Calculated properties

| Compound | Symmetry | Case | Method | Result |
|---|---|---|---|---|
| Pd2Bi | Cmc21 | - | DFT-r2SCAN | ΔE$_f$ -0.22 eV/atom |
| YCa$_2$SbO$_6$ | R3, rhombohedral | - | DFT-r2SCAN | elastic modulus c$_{15}$ -9.6 GPa |
| NiF$_2$(100) [P4$_2$/mnm] on a ZnF$_2$(100) [P4$_2$/mnm] substrate | - | - | r2SCAN+rVV10 | ideal work of separation (W$_{sep}$) 1.84 J/m2; shortest interatomic distance across the interface 1.98 Å; interface dipole potential step ΔV 0.217 eV |
| hafnium niobium gallium carbide (HfNbGaC) | P$\bar{3}$m1, trigonal | - | DFT-r2SCAN | interband ε$_2$ averaged over 800–2500 nm 33 |
| ScNiCuZn | F-43m | - | DFT-r2SCAN | elastic modulus c$_{11}$ 157 GPa; elastic modulus c$_{12}$ 108 GPa; elastic modulus c$_{44}$ 62.5 GPa |
| gadolinium yttrium vanadium oxide (GdY$_3$V$_4$O$_{16}$) | C222, orthorhombic | 600 K | DFT-r2SCAN | frequency below which phonons contribute 50% of κ$_L$ 70 1/cm; frequency below which phonons contribute 90% of κ$_L$ 305 1/cm |
| intermetallic Co$_2$Ni$_2$Pt$_3$ | C2/m, monoclinic | - | DFT-r2SCAN | abs(C$_Q$) for Ni 4.37 MHz; highest zero-field quadrupole resonance frequency of the Ni nuclei 2.28 MHz |
| intermetallic Nb$_2$Cr$_3$Mo | R$\bar{3}$m, rhombohedral | (0001) biaxial strain, ε = +0.5% | DFT-PBEsol | mean atomic volume 14.4 Å3/atom |
| AlCaAsO$_4$ | Ccc2, orthorhombic | - | DD-r2SCANH with spin-orbit coupling | smallest vertical gap relative to the band gap E$_g$, both from DD-r2SCANH 0.00 eV |
| intermetallic LaNi$_2$Au | Pmma, orthorhombic | - | DFT-r2SCAN | plasma frequency ω$_p$ 3.24 eV; rms Fermi velocity ⟨v_F²⟩^(1/2) 3.87 ×10⁵ m/s; λ × ρ$_0$ 19.6 ×10⁻¹⁶ Ω m²; lowest plasma frequency ω$_p$ 3.19 eV; highest plasma frequency ω$_p$ in any direction 3.26 eV; best-axis ρλ 18.6 ×10⁻¹⁶ Ω m² |
| intermetallic FeNiCu$_2$ | I$\bar{4}$m2, tetragonal | - | MACE-MPA-0 (machine-learned potential) | min. optical phonon freq. at Γ (imag. as negative) 164.2 1/cm |
| AgOF2 | C2 | - | r2SCAN+rVV10 | B/G ratio 2.02; compressional wave velocity 2.61 km/s; transverse acoustic velocity 1.43 km/s; Debye-averaged speed of sound 1.59 km/s; Debye temperature θ$_D$ 186 K; κ$_L$,min 0.47 W/mK |